compound; symmetry; functional; total magnetic moment per atom [Bohr magnetons per atom]
Al3PdRh3; R-3, #148; DFT (r2SCAN); 0.00